crystal & space group & functional & result \\
\hline
WMoSe3Te & #12 & PBE+D3(BJ) & volume of the conventional unit cell 502.1 Å³; number of formula units Z 4; volume per atom 20.92 Å³ \\
PdAgSn6 & #2 & PET-OMat-S (machine-learned potential) & cell volume (8 atoms) 203.5 Å³ \\
SiGe5 & #119 & revTPSS & cell volume 271.5 Å³; number of formula units Z 2; volume per atom 22.62 Å³ \\
BaTi4S8 & #166 & r2SCAN & cell volume V (hexagonal axes) 939.1 Å³; number of formula units Z 3 \\
Li2MoO4 & R-3 & HSE06 & unit cell volume (hexagonal axes, 126 atoms) 1710 Å³; volume per atom 13.57 Å³ \\
InGaAl2O6 & Cm & MACE-MPA-0 (machine-learned potential) & unit cell volume 222.7 Å³; number of formula units Z 2 \\
KAg4VO4 & #216 & r²SCAN+rVV10 & unit cell volume 659.6 Å³; number of formula units Z 4 \\
La2O(CN2)2 & #15 & HSE06 & unit cell volume 499.3 Å³; number of formula units Z 4 \\
ZnSnN2 & Pm & PET-OMat-S (machine-learned potential) & volume of the unit cell 224.1 Å³; number of atoms in the cell 16; volume per atom 14.01 Å³ \\
La8Mg3NiMn4O24 & R-3 & r²SCAN+rVV10 & cell volume (hexagonal axes, 120 atoms) 1380 Å³ \\
hcp nickel & - & CHGNet 0.3.0 (machine-learned potential) & volume of the conventional unit cell (2 atoms) 21.47 Å³; volume per atom 10.74 Å³ \\
KCaRhH6 & F-43m & r2SCAN & unit-cell volume 423.7 Å³; number of formula units Z 4 \\
Na2ZrS3 & #12 & HSE06 & unit cell volume 505.2 Å³; number of atoms in the cell 24 \\
Cu2Cr2Ti3Se8 & P-3m1 & r²SCAN+rVV10 & unit cell volume 294.9 Å³; number of atoms in the cell 15; volume per atom 19.66 Å³ \\
BaSnSSe & Pmm2 & PET-OMat-S (machine-learned potential) & unit cell volume (4 atoms) 131.4 Å³; volume per atom 32.85 Å³ \\
MoSi2-type Cr2Al & - & HSE12 & unit cell volume 72.79 Å³; number of atoms in the cell 6 \\
MgCdTe2 & #122 & PBEsol+D3 & volume of the conventional unit cell (16 atoms) 521.0 Å³ \\
Li2Pd3SeO8 & #166 & PBE & cell volume V (hexagonal axes) 497.5 Å³; number of formula units Z 3 \\
lanthanum oxide (La2O3) & #60 & PET-MAD-S 1.6+D3(BJ) (machine-learned potential) & cell volume (20 atoms) 339.3 Å³; volume per atom 16.97 Å³ \\
ZnBe2N2 & #186 & PBEsol & unit cell volume 81.40 Å³; number of atoms in the cell 10 \\
Na3Ta2SbO9 & #164 & SevenNet-l3i5 (machine-learned potential) & conventional cell volume (Z = 1) 187.8 Å³; volume per atom 12.52 Å³ \\
Re4FeSi3 & #140 & MACE-MPA-0 (machine-learned potential) & cell volume V 417.0 Å³; number of atoms in the cell 32 \\
AuIn & #11 & PBEsol & unit cell volume (Z = 2) 81.94 Å³ \\
potassium tetrafluoromanganate(III) (KMnF4) & #14 & r²SCAN+U & unit cell volume (12 atoms) 172.3 Å³ \\